Calculated properties

We ran r2SCAN+rVV10 on KTlIn2Cl8 (I-4) and found that its energy above hull is 29 meV/atom, its cohesive energy is 3.15 eV/atom, its density is 3.55 g/cm³ and its formation energy with spin-orbit coupling is -1.542 eV/atom.

When AcI2F (R3m) is calculated with r2SCAN+rVV10, the energy above hull is 0.0 meV/atom, the cohesive energy is 4.71 eV/atom, the density is 6.18 g/cm³ and the formation energy with spin-orbit coupling is -2.783 eV/atom.

We ran r²SCAN on Ir₂CdO₆ (#162) and found that its energy above hull is 63 meV/atom, its cohesive energy is 4.49 eV/atom, its density is 8.90 g/cm³ and its formation energy with spin-orbit coupling is -0.918 eV/atom.

We ran r2SCAN+U on Np₂InF₈ (#12) and found that its energy above hull is 117 meV/atom and its density is 7.03 g/cm³.

When Gd2O2Se (P-3m1) is calculated with r²SCAN, the energy above hull is 0.0 meV/atom, the cohesive energy is 6.59 eV/atom and the density is 7.83 g/cm³.

When Cs2CdPdCl6 (I4/mmm) is calculated with r2SCAN+rVV10, the energy above hull is 37 meV/atom, the cohesive energy is 3.13 eV/atom and the density is 4.12 g/cm³.

When UBaKCl₆ (#163) is calculated with r2SCAN+U, the energy above hull is 79 meV/atom and the density is 3.22 g/cm³.

When UCuKSe₃ (#63) is calculated with r2SCAN+rVV10, the energy above hull is 0.0 meV/atom, the cohesive energy is 4.51 eV/atom and the density is 6.14 g/cm³.

We ran r2SCAN+rVV10 on C₁₈H₂₄O₂ (#2) and found that its energy above hull is 119 meV/atom, its cohesive energy is 4.73 eV/atom and its density is 1.28 g/cm³.

When tetragonal gadolinium niobate is calculated with r²SCAN, the energy above hull is 0.0 meV/atom, the cohesive energy is 7.05 eV/atom and the density is 6.80 g/cm³.

We ran r2SCAN+rVV10 on UPr₃K₃S₈ (#166) and found that its energy above hull is 34 meV/atom and its density is 3.89 g/cm³.

We ran r²SCAN on lithium zinc antimonide (#216) and found that its energy above hull is 10 meV/atom, its cohesive energy is 2.31 eV/atom, its density is 5.05 g/cm³ and its formation energy with spin-orbit coupling is -0.445 eV/atom. Measurements on LiZnSb (GaGeLi type, P63mc) find a density of 5.222 g/cm³.

We ran r2SCAN+rVV10 on C₁₄H₁₂S₆ (#15) and found that its energy above hull is 170 meV/atom, its cohesive energy is 4.78 eV/atom and its density is 1.64 g/cm³.

We ran r²SCAN on Ba2As2O7 (P-1) and found that its energy above hull is 0.0 meV/atom, its cohesive energy is 4.98 eV/atom and its density is 4.87 g/cm³.

We ran r²SCAN on PuCrPbO₆ (#163) and found that its energy above hull is 222 meV/atom, its cohesive energy is 5.10 eV/atom, its density is 7.69 g/cm³ and its formation energy with spin-orbit coupling is -2.174 eV/atom.

We ran r²SCAN on NpCdPb₂O₆ (#14) and found that its energy above hull is 3 meV/atom, its cohesive energy is 4.81 eV/atom, its density is 9.38 g/cm³ and its formation energy with spin-orbit coupling is -1.965 eV/atom.

We ran r2SCAN+U on chromium vanadate (#74) and found that its energy above hull is 41 meV/atom and its density is 4.57 g/cm³.

When NiMgSi₂O₆ (#15) is calculated with r2SCAN+U, the energy above hull is 14 meV/atom and the density is 3.89 g/cm³.

When LaAl₃B₄O₁₂ (#155) is calculated with r²SCAN, the energy above hull is 0.0 meV/atom, the cohesive energy is 6.74 eV/atom and the density is 4.06 g/cm³.

When BeBrCl (#46) is calculated with r2SCAN+rVV10, the energy above hull is 12 meV/atom, the cohesive energy is 3.64 eV/atom and the density is 2.83 g/cm³.

When NiFe₃V₂P₆O₂₄ (#1) is calculated with r2SCAN+U, the energy above hull is 79 meV/atom and the density is 3.54 g/cm³.

We ran r²SCAN on Sc₂RaF₈ (#12) and found that its energy above hull is 11 meV/atom, its cohesive energy is 5.72 eV/atom, its density is 5.56 g/cm³ and its formation energy with spin-orbit coupling is -4.217 eV/atom.

When La₅KC₂Cl₁₀ (#14) is calculated with r2SCAN+rVV10, the energy above hull is 0.0 meV/atom, the cohesive energy is 5.17 eV/atom and the density is 3.89 g/cm³.

When C₁₄H₈Se₂ (#14) is calculated with r2SCAN+rVV10, the energy above hull is 206 meV/atom, the cohesive energy is 5.40 eV/atom and the density is 2.03 g/cm³.